First-principles data

Co3S4 (Fd-3m, no. 227) was studied in PBE+D3 (remark: D3 may have made this false), where its cell volume equals 776.7 Å³ and its number of atoms in the cell equals 56.